Calculated properties

[DFT (PBEsol)] RbBiO3 (Pm-3m): unit-cell volume = 77.53 Å³, number of formula units Z = 1
[r2SCAN meta-GGA] InGa3P2Sb2 (P-4m2, tetragonal): unit-cell volume = 206.1 Å³, number of atoms in the cell = 8, volume per atom = 25.76 Å³
[SevenNet-0 (machine-learned potential)] ordered CdSe0.5Te0.5 (P3m1, trigonal): unit-cell volume (4 atoms) = 132.5 Å³, volume per atom = 33.13 Å³
[HSE06 hybrid DFT] VCoSi (vanadium cobalt silicide) (P63mc, hexagonal): unit-cell volume (Z = 2) = 71.34 Å³